Computed values

We ran HSE06 on BePb$_4$SSe$_4$ (R3m) and found that its unit cell volume (hexagonal axes) is 978.7 Å³ and its number of formula units Z is 3.
We ran PBE on Nb$_2$Ru$_3$ (R-3m) and found that its unit cell volume (hexagonal axes) is 232.5 Å³ and its number of atoms in the cell is 15.
When Ir$_4$As$_4$TeS$_3$ (R3) is calculated with MACE-MPA-0+D3(BJ) (machine-learned potential), the unit cell volume (hexagonal axes, 36 atoms) is 618.7 Å³ and the volume per atom is 17.19 Å³.
We ran PBE+D3(BJ) on SnZrGe2O8 (Pmm2) and found that its unit cell volume (12 atoms) is 132.1 Å³.
When MnCoNi$_4$ (Pmm2) is calculated with PBEsol, the unit cell volume (6 atoms) is 63.30 Å³.
When HgZn3SeTe3 (Amm2) is calculated with r²SCAN+D4+SOC, the unit cell volume (16 atoms) is 452.8 Å³.
When MoOBr2 (C2/m) is calculated with LDA, the unit cell volume is 322.3 Å³ and the number of formula units Z is 4.
When Ca3HfZrO7 (I4mm) is calculated with r2SCAN, the unit cell volume (24 atoms) is 335.8 Å³.
When LiAlSnSiN$_4$ (P2$_1$/c) is calculated with r2SCAN, the unit cell volume (Z = 4) is 362.9 Å³.
When SrNiSiGe$_2$ (Fmm2) is calculated with HSE06, the unit cell volume (Z = 4) is 364.6 Å³.
When Zr$_3$W$_3$Al$_2$C$_4$ (P3m1) is calculated with PBEsol, the unit cell volume (12 atoms) is 161.6 Å³.
When Nb4CoPt3Ge4 (Pm) is calculated with r2SCAN, the unit cell volume (12 atoms) is 185.8 Å³ and the volume per atom is 15.48 Å³.
We ran PBEsol on Sc$_2$InAlN$_4$ (P4mm) and found that its unit cell volume is 87.47 Å³, its number of atoms in the cell is 8 and its volume per atom is 10.93 Å³.
When PdGa$_2$O$_3$ (R3m) is calculated with r2SCAN, the unit cell volume (hexagonal axes, 18 atoms) is 216.5 Å³.
We ran r²SCAN+rVV10 on LaIrSb (Pnma) and found that its unit cell volume is 276.8 Å³ and its number of formula units Z is 4.
When La$_7$Ti$_8$MoSb$_8$O$_{48}$ (P312) is calculated with r²SCANh, the unit cell volume is 945.4 Å³ and the number of formula units Z is 1.